Calculated properties

Co₃CuNi₄ (#123) / SevenNet-0 (machine-learned potential) / bulk modulus B 194 GPa
Dion–Jacobson RbPrNb₂O₇ (#74) / r2SCAN (remark: 4f levels left out) / energy above the convex hull 25 meV atom⁻¹ / ρ 5.22 g/cm³
Rb₂ZnMnF₆ (#225) / r2SCAN+U / Néel temperature 1.7 K / magnetic transition temperature from mean-field theory (MFT) 4.8 K / T_CW -14 K / energy width of the spin-wave spectrum 0.97 meV / spin-wave velocity along the fastest direction 0.61 km/s / min. magnon speed 0.09 km/s
Na3In3SnS8 (R-3m) / r2SCAN shifted to the HSE06 gap / refractive index in the long-wavelength limit 2.34 / high-frequency dielectric constant 5.46 / refractive index at a wavelength of 589 nm 2.45 / birefringence in the long-wavelength limit 0.125 / Δn(589 nm) 0.154 / photon energy at which the direct absorption coefficient reaches 1 μm⁻¹ 3.22 eV
Hf₂Pt₉In (#123) / r2SCAN / small-sphere absorption in water over the 400–700 nm range 8.4 μm²/μm³ / small-sphere absorption in water over the 700–1350 nm range 2.5 μm²/μm³
Sc2HI3 (C2/m) / r2SCAN+rVV10 / zz component of the H electric-field-gradient tensor in its principal axis system 0.03 ×10²¹ V/m²
C₁₂H₁₆Cl₂N₄O₅ (#2) / r2SCAN+rVV10 / number of electrons in occupied 2p states per N atom 3.7 / occupied N 2p band center relative to the valence band maximum -5.93 eV / number of electrons in occupied 3p states per Cl atom 5.7 / occupied Cl 3p band center relative to the valence band maximum -0.96 eV
Ruddlesden-Popper Ba2ZrO4 (I4/mmm), at 300 K / r2SCAN / ω at 50% κ_ph accumulation 71 cm^-1 / ω at 90% κ_ph accumulation 312 cm^-1
GaSi₄As(112̄1) (#186) / r2SCAN+rVV10 (remark: may be polar) / surface formation energy 1.43 J m⁻²
Pb₂Mn₂CrO₉ (#2) / r2SCAN+U / calculated electronic band gap 1.75 eV
LAO (LaAlO₃) (#74) / r2SCAN (remark: without LO-TO splitting) / maximum zone-center phonon frequency (no LO-TO splitting) 767 cm^-1
Sn₅Se₇ (#12), at 300 K / r2SCAN+rVV10 / lattice thermal conductivity along the a axis 0.66 W/m·K / phonon thermal conductivity along b 1.8 W/m·K / LTC along the c-axis 0.49 W/m·K